First-principles data

Cd2Al2O5 (space group Ima2), on the lattice of Ca2Al2O5 | GGA-PBEsol (remark: without LO-TO splitting) | highest-frequency Γ mode without LO–TO splitting: 757 1/cm
Sr2ScO3Cl (space group P4/nmm) | r²SCAN (remark: without LO-TO splitting) | highest-frequency Γ mode without LO–TO splitting: 660 1/cm
Nb$_{2}$Ni$_{4}$Al$_{3}$Ge$_{3}$ (space group I4/mmm, tetragonal) | r²SCAN (remark: without LO-TO splitting) | highest-frequency Γ mode without LO–TO splitting: 333 1/cm
SrSnO$_{3}$ (space group R$\bar{3}$, rhombohedral) | PET-OMAD-S (machine-learned potential) (remark: without LO-TO splitting) | highest-frequency Γ mode without LO–TO splitting: 591 1/cm